Computed values

According to r2SCAN with HSE06 band edges, O_i in triclinic K2Zn(H2P2O7)2·2H2O (space group P-1, No. 2) (in the growth that favours it most) has a formation energy with the Fermi level at midgap of 2.31 eV. According to r2SCAN+U shifted to the HSE06 gap, tetragonal potassium uranium tungsten oxide (K2UWO6) (space group I4/mmm, No. 139) has an ordinary refractive index at 589 nm of 2.75 and a refractive index along the c axis at 589 nm of 2.32.